Rh5Ga6 (Immm, No. 71) was studied in r2SCAN, where its phonon-limited resistivity at 300 K equals 18.0 μΩ cm. Within PBEsol, Fe3Co4 (I4/mmm, No. 139) is found to have a phonon-limited resistivity at 300 K of 2.4 μΩ cm. MgRuZn (Imma, No. 74) was studied in PBEsol, where its phonon-limited resistivity at 300 K equals 14.9 μΩ cm. YNiGa2 (Cmcm, No. 63) was studied in r2SCAN, where its phonon-limited resistivity at 300 K equals 23.0 μΩ cm.